BaCa₂InO₄F (I4/mcm, No. 140) by DFT (r2SCAN) => volume of the unit cell (36 atoms) 531.0 Å³, volume per atom 14.75 Å³
Cs₂TeF₆ (P3̄m1, No. 164) by DFT (r2SCAN) => volume of the unit cell 181.5 Å³, number of formula units Z 1
Ni₂AgGe (Fm3̄m, No. 225) by MACE-MPA-0 (machine-learned potential) => volume of the unit cell 213.8 Å³, number of atoms in the cell 16
Hf₃TiO₂ (C2/m, No. 12) by DFT (PBEsol) => volume of the unit cell (24 atoms) 340.8 Å³
CsYZnSe₃ (Cmcm, No. 63) by DFT (PBE) => volume of the unit cell (Z = 4) 751.0 Å³
In₂PaBr₆ (P2₁/c, No. 14) by r²SCAN+rVV10 => volume of the unit cell (Z = 2) 623.7 Å³, volume per atom 34.65 Å³
AgMgBr₃ (P3̄1m, No. 162) by r²SCAN+rVV10 => volume of the unit cell 263.5 Å³, number of formula units Z 2
CaAg2SiS4 (I222) by PET-MAD-S 1.6+D3(BJ) (machine-learned potential) => volume of the unit cell (16 atoms) 331.0 Å³